Simulation summary

Within PBEsol+DMFT, the (100) surface of Sc5Co (C2/m, monoclinic) (5.1 Å film) is found to have a Sommerfeld coefficient γ of 22.698 mJ/(mol K²).